Compound	Symmetry	Theory	Energy above hull [meV/atom]	Cohesive energy [eV/atom]	States at Fermi level [per eV per atom]	Unenhanced Sommerfeld coefficient [mJ/(mol K²)]	Density [g/cm³]
Sr₂RhAg	P2₁/m	r2SCAN meta-GGA	28	3.21	0.32	3.00	5.72
MgZrCuAg	F-43m	r2SCAN meta-GGA	62	3.67	0.41	3.84	6.79